We ran r²SCAN+U on CrTaO4 (space group P21/c) and found that its Cr 3d orbital occupancy per atom is 4.0, its centroid of the occupied Cr 3d PDOS (E_VBM = 0) is -2.40 eV, its Ta 5d orbital occupancy per atom is 2.3, its centroid of the occupied Ta 5d PDOS (E_VBM = 0) is -5.09 eV, its O 2p orbital occupancy per atom is 4.9 and its centroid of the occupied O 2p PDOS (E_VBM = 0) is -3.70 eV.
When a dilute Hf solute in Zr3N2 (space group R-3c) is calculated with DFT (r2SCAN), the solution energy of Hf relative to its pure element is -0.19 eV, the E_sol(Hf) at the solubility limit is 0.12 eV and the Hf-induced volume change per dopant atom is -1.0 Å3.